{"formula": "spinel Cr2HgS4", "xc": "DFT (r2SCAN)", "lattice vibrational entropy at 50 K [J/(mol K)]": 21.0, "lattice vibrational entropy at 100 K [J/(mol K)]": 58.1, "lattice vibrational entropy at 200 K [J/(mol K)]": 134.4, "lattice vibrational entropy at 298 K [J/(mol K)]": 192.5, "lattice vibrational entropy at 600 K [J/(mol K)]": 307.3, "lattice vibrational entropy at 1000 K [J/(mol K)]": 394.8}
{"formula": "CHf3Zr", "sg": "Pm-3m, No. 221", "xc": "PET-OMAD-S (machine-learned potential)", "min. optical phonon freq. at Γ (imag. as negative) [cm-1]": 119.1, "mean coefficient of linear thermal expansion at T = 300 K [ppm/K]": 6.121, "Grüneisen γ(300 K)": 1.222, "molar heat capacity at constant pressure and 300 K [J/(mol K)]": 112.15, "third-law entropy at 298.15 K [J/(mol K)]": 168.90}
{"formula": "amorphous Ti73Hf27 oxide", "xc": "r2SCAN+rVV10", "remark": "a learned potential made the glass", "vibrational entropy S_vib at 300 K [k_B per atom]": 2.14, "zero-point energy [meV per atom]": 73.3}
{"formula": "HfNi4V", "sg": "Pmmn, No. 59", "case": "on the lattice of VMoNi4", "xc": "PBEsol+DMFT", "electronic specific heat coefficient [mJ/(mol K²)]": 16.860}
{"formula": "Ca6Sn2Ge", "sg": "P-62m", "xc": "DFT (r2SCAN)", "lattice vibrational entropy at 50 K [J/(mol K)]": 44.1, "lattice vibrational entropy at 100 K [J/(mol K)]": 134.1, "lattice vibrational entropy at 200 K [J/(mol K)]": 266.4, "lattice vibrational entropy at 298 K [J/(mol K)]": 351.0, "lattice vibrational entropy at 600 K [J/(mol K)]": 504.9, "lattice vibrational entropy at 1000 K [J/(mol K)]": 619.2}
{"formula": "C2N2Nb3V", "sg": "R-3m, No. 166", "xc": "PBEsol+DMFT", "electronic specific heat coefficient [mJ/(mol K²)]": 23.248}
{"formula": "AlNi4Sb", "sg": "F-43m, No. 216", "xc": "PBEsol+DMFT", "electronic specific heat coefficient [mJ/(mol K²)]": 9.210}
{"formula": "ordered SrGa0.75Al0.25", "sg": "Pmm2, No. 25", "xc": "DFT (r2SCAN)", "hull distance [meV per atom]": 34, "energy of cohesion [eV per atom]": 2.82, "density of states at the Fermi level [per eV per atom]": 0.80, "unrenormalized Sommerfeld coefficient γ0 [mJ/(mol K²)]": 3.78, "mass per unit volume [g/cm^3]": 3.83}
{"formula": "Ca2Se3Zn", "sg": "Cc, No. 9", "xc": "r2SCAN+rVV10, harmonic, at constant volume", "harmonic vibrational heat capacity at 298 K calculated with r2SCAN [J/(mol K)]": 142.2}
{"formula": "KNiNpSe3", "sg": "P21/m, No. 11", "xc": "r2SCAN+rVV10", "hull distance [meV per atom]": 43, "energy of cohesion [eV per atom]": 4.42, "density of states at the Fermi level [per eV per atom]": 0.26, "unrenormalized Sommerfeld coefficient γ0 [mJ/(mol K²)]": 3.72, "mass per unit volume [g/cm^3]": 5.77, "spin-orbit-corrected formation energy per atom [eV per atom]": -1.263}
{"formula": "Ag2CuInS4", "sg": "I-42m, No. 121", "xc": "PBEsol+DMFT", "electronic specific heat coefficient [mJ/(mol K²)]": 16.648}
{"formula": "ScPd2AgGa2", "sg": "P-3m1", "xc": "PBEsol+DMFT", "electronic specific heat coefficient [mJ/(mol K²)]": 6.018}